Simulation summary

formula	space group	functional	unit cell volume [Å³]	number of formula units Z	volume per atom [Å³]
Sr2ZrTiO6	C2/m	SevenNet-l3i5 (machine-learned potential)	266.2	2	13.31